Computed values

PET-MAD-S 1.6 (machine-learned potential) predicts that γ''-NbNi3 (I4/mmm, no. 139) has a cell volume (8 atoms) of 96.40 Å³.
PBEsol gives Hf2ZrCo3Ni3Ga3 (Imm2, no. 44) a conventional cell volume of 321.7 Å³ and a number of formula units Z of 2.
r2SCAN gives Zn6SeTe5 (P3m1) a unit cell volume of 331.3 Å³, a number of atoms in the cell of 12 and a volume per atom of 27.61 Å³.
r2SCAN gives Ho2ScHfRe6Ir2 (P3m1, no. 156) a unit cell volume (Z = 1) of 210.4 Å³.
r2SCAN predicts that Sr6CaSn(BO3)6 (R-3) has a unit cell volume (hexagonal axes, Z = 3) of 1208 Å³.
LDA predicts that zinc-blende GaN (F-43m) has a cell volume V of 88.69 Å³ and a number of formula units Z of 4.
PBEsol gives LaMgGa (P-62m, no. 189) a cell volume of 222.0 Å³ and a number of formula units Z of 3.
PET-OMat-S (machine-learned potential) predicts that Ir2PtNiSi4 (Amm2, no. 38) has a unit-cell volume of 216.7 Å³ and a number of atoms in the cell of 16.